Simulation summary

Task: estimate the AM05 result for alpha-CsCl in Pm-3m.
Answer: elastic stiffness constant C33 32.7 GPa, elastic stiffness constant C44 5.3 GPa and elastic stiffness constant C66 5.3 GPa
Experiment gives CsCl (Pm-3m) a C44 of 8.063 GPa (300 K).